Compound  Functional  Remark  Mass density [g/cc]  Modulus of elasticity [GPa]  Mean cationic coordination number ⟨CN⟩  Mean bond length [Å]  Formation energy [eV/atom]
glassy Sn0.39Hf0.21In0.2Mg0.2Ox  r²SCAN+rVV10  a learned potential made the glass  6.904  131.094  5.801  2.090  -2.397